DFT results

[r²SCAN] AgAlO2 (P2/m): unit cell volume = 175.7 Å³, number of formula units Z = 3, volume per atom = 14.64 Å³
[MACE-MPA-0 (machine-learned potential)] HfCrCN (P3m1) (remark: not the ground state): cell volume V (8 atoms) = 84.92 Å³
[LAK] Al2GaInN4 (Pm): volume of the unit cell = 96.90 Å³, number of formula units Z = 1, volume per atom = 12.11 Å³
[PBE] HfGeSi4N8 (R3m): volume of the conventional unit cell (hexagonal axes) = 404.9 Å³, number of atoms in the cell = 42
[r²SCAN] L12 niobium trialuminide: cell volume = 62.64 Å³, number of formula units Z = 1
[r²SCAN+rVV10] Bi2AgCa (P4/nmm): unit cell volume = 213.6 Å³, number of formula units Z = 2
[r²SCAN] TaRhCo4 (F-43m): unit cell volume = 295.4 Å³, number of formula units Z = 4, volume per atom = 12.31 Å³
[r²SCAN] YBaS2 (R-3m): cell volume V (hexagonal axes) = 311.2 Å³, number of formula units Z = 3
[optB88-vdW] Ta2O5 (tantalum pentoxide) (C2/m): cell volume = 187.2 Å³, number of atoms in the cell = 14
[r²SCAN] Zr3YGdN5 (Cm): volume of the unit cell (Z = 2) = 260.8 Å³, volume per atom = 13.04 Å³
[PBEsol] SnAg3 (Pmmn): cell volume = 145.1 Å³, number of formula units Z = 2
[HSE06] RuIr3 (Pm-3m): unit-cell volume = 55.16 Å³, number of atoms in the cell = 4
[r²SCAN] VBO4 (C2221): unit-cell volume (Z = 4) = 327.8 Å³, volume per atom = 13.66 Å³
[SevenNet-0 (machine-learned potential)] Rh4CoCr2V (I4/mmm): volume of the conventional unit cell (Z = 2) = 212.2 Å³
[r²SCAN+U] Sr2MnFeO6 (Cc): conventional cell volume (Z = 4) = 477.6 Å³, volume per atom = 11.94 Å³
[PBEsol] In2MgLi (F-43m): unit cell volume (16 atoms) = 350.5 Å³
[MACE-MPA-0 (machine-learned potential)] HgTe (P3221): conventional cell volume = 200.2 Å³, number of formula units Z = 3
[r²SCAN+rVV10] Rb2PtI2Cl4 (I4/mmm): unit cell volume (18 atoms) = 552.1 Å³, volume per atom = 30.67 Å³
[PBEsol] zinc-blende gallium nitride (F-43m): volume of the unit cell (8 atoms) = 94.72 Å³, volume per atom = 11.84 Å³
[LDA] CoOsSb4 (P2/m): unit cell volume (6 atoms) = 120.8 Å³, volume per atom = 20.13 Å³
[LDA] GaCo2Fe (P4/mmm): unit cell volume (Z = 1) = 43.75 Å³
[r²SCAN] RbCsB11C (P4mm): unit cell volume (Z = 1) = 154.7 Å³, volume per atom = 11.05 Å³
[PBEsol] NbO2 (niobium dioxide) (I41/amd): cell volume = 139.5 Å³, number of formula units Z = 4
[r²SCAN] Ca4Ga8SnGe3 (I4/mmm): cell volume = 660.6 Å³, number of atoms in the cell = 32, volume per atom = 20.64 Å³